DFT results

CoNi5Te8 in F-43m, cubic / r²SCAN / volume of the unit cell 1200 Å³ / number of atoms in the cell 56
BaSr2Hf3O9 in P4/mmm, tetragonal / MACE-MPA-0 (machine-learned potential) / unit cell volume (15 atoms) 216.3 Å³
CuS in Cmcm / MACE-MPA-0 (machine-learned potential) / volume of the unit cell (24 atoms) 409.4 Å³ / volume per atom 17.06 Å³
α-strontium metasilicate / r2SCAN+D4 / volume of the conventional unit cell (60 atoms) 886.2 Å³
LaAuSi in I41md, tetragonal / PBE / unit cell volume (12 atoms) 281.7 Å³
In2GaAs2Sb in I4mm, tetragonal / PBE / unit cell volume 292.8 Å³ / number of formula units Z 2 / volume per atom 24.40 Å³
pyrite-type silica / LDA / volume of the unit cell 86.16 Å³ / number of atoms in the cell 12
Zr2AlSb in Pmn21, orthorhombic / PBE / conventional cell volume (Z = 2) 171.9 Å³
Zr4Ta4Rh in I4/mmm, tetragonal / PBEsol / unit cell volume 336.2 Å³ / number of atoms in the cell 18
CaTiSb3 in Pbcm / r2SCAN+rVV10 / conventional cell volume 514.4 Å³ / number of formula units Z 4
MgYCo4 in F-43m, cubic / r²SCAN / unit cell volume 345.8 Å³ / number of atoms in the cell 24
La2VPt3Si4 in P-4m2, tetragonal / r²SCAN / unit cell volume 184.2 Å³ / number of formula units Z 1
MgCuAs in F-43m, cubic / r²SCAN / unit cell volume (Z = 4) 202.2 Å³ / volume per atom 16.85 Å³
Al3SiCP2N in Pm / r²SCAN / unit cell volume 117.0 Å³ / number of formula units Z 1 / volume per atom 14.62 Å³
Li2BaP2 in I4/mmm, tetragonal / vdW-DF3-opt2 / volume of the conventional unit cell 196.5 Å³ / number of atoms in the cell 10 / volume per atom 19.65 Å³
silinaite (NaLiSi2O5·2H2O) / r²SCAN / unit cell volume (60 atoms) 593.4 Å³